Formula, Symmetry, Case, Method, Remark, Result
Ag2TiTe3, C2/m, -, r2SCAN+rVV10, -, DOS effective mass m_d* of the conduction band 3.1 mₑ; effective DOS N_c (T = 300 K) 1.4e+20 per cm³; energy offset of the second conduction band from the first 0.17 eV; hole effective mass 0.25 mₑ; hole DOS effective mass 0.44 mₑ; effective density of states in the valence band at 300 K 7.2e+18 per cm³
S2SbSc4, Cmcm, -, r2SCAN, -, volumetric mass density 4.25 g/cc; ΔE vs. competing phases 16 meV atom⁻¹; cohesive energy 5.09 eV/atom; D(E_F) 0.37 per eV per atom
tetragonal S2Si, I-42d, +3.38% shear strain between [110] and [001], LDA, -, strain energy E_s 3.103 meV atom⁻¹; shearing stress (τ) 1.438 GPa
Hf3Mn2In3, P-62m, -, r2SCAN, -, bulk modulus B 94 GPa
alpha-quartz GeO2, -, fluorine-hydrogen pair (F_{O}–H_{i}), PBE0, -, "E_b (F_{O}^1+ + H_{i}^1+ -> (F_{O}–H_{i})^2+, energy released on pairing) -0.39 eV; E_b (F_{O}^1- + H_{i}^1+ -> (F_{O}–H_{i})^0, energy released on pairing) 1.21 eV"
cubic La2Hf2O7 (110) deposited on cubic AlP (110), -, -, r2SCAN+rVV10, -, interface separation energy 1.18 J/m²; shortest interatomic distance across the interface 1.78 Å; interfacial dipole shift -1.77 eV
FeGaMoO6, P-6m2, -, r2SCAN+U, -, volumetric mass density 4.41 g/cc; ΔE vs. competing phases 109 meV atom⁻¹
Cu2GdHoO2Se2, P4mm, -, r2SCAN, 4f levels left out, calculated minimum direct energy gap 1.72 eV